formula & symmetry & functional & result \\
\hline
CaBeSiH & P4/nmm & DFT-r2SCAN & unit-cell volume (8 atoms) 115.5 Å³; volume per atom 14.44 Å³ \\
As$_4$NI & P3m1 & rev-vdW-DF2 & volume of the unit cell 256.0 Å³; number of atoms in the cell 12 \\
K2SnBr6 & P21/c & DFT-PBEsol & cell volume (18 atoms) 585.4 Å³ \\
Hf-Pt-In compound Hf$_2$Pt$_9$In & P4/mmm & DFT-r2SCAN & volume of the conventional unit cell 193.3 Å³; number of formula units Z 1; volume per atom 16.11 Å³ \\